Simulation summary

With DFT-r2SCAN, we obtain for cadmium tin selenide (CdSn4Se5) (R-3m, no. 166) a unit cell volume (hexagonal axes) of 793.6 Å³, a number of atoms in the cell of 30 and a volume per atom of 26.45 Å³.
Calculations on shandite-type Pb2Rh3S2 with MACE-MPA-0 (machine-learned potential) yield a volume of the conventional unit cell (hexagonal axes) of 407.7 Å³ and a number of formula units Z of 3.
With DFT-HSE06, we obtain for Ga3InP3Sb (P3m1, no. 156) a volume of the conventional unit cell of 190.0 Å³ and a number of formula units Z of 1.
With DFT-r2SCAN, we obtain for zirconium titanium oxide (ZrTi11O24) (Cm, no. 8) a unit cell volume (Z = 2) of 874.1 Å³.
Calculations on ScZrCu2Si4 (P4mm) with DFT-PBE yield a volume of the conventional unit cell of 125.1 Å³ and a number of atoms in the cell of 8.
With BLYP, we obtain for Zn2Pb2SeSTe2 (Pm, no. 6) a volume of the conventional unit cell of 258.4 Å³ and a number of formula units Z of 1.
With DFT-r2SCAN, we obtain for the Nb-V-Mo-Cr compound Nb4V3MoCr16 (P-43m, no. 215) a volume of the conventional unit cell (Z = 1) of 313.3 Å³.
With PET-OMat-S (machine-learned potential), we obtain for the Li-Cd compound LiCd2 (P6/mmm, no. 191) a volume of the conventional unit cell (Z = 1) of 63.75 Å³.